formula & space group & functional & result \\
\hline
GdLi$_{3}$Sb$_{2}$ & P$\bar{3}$m1, No. 164 & DFT-r2SCAN & maximum integrated spin magnetization within an atomic sphere 7.07 μ_B \\
ReMnPb$_{2}$O$_{6}$ & I4mm, No. 107 & r2SCAN+U & fractional change in magnetic moment per fractional change in volume 0.27; bulk modulus under hydrostatic loading 68.4 GPa \\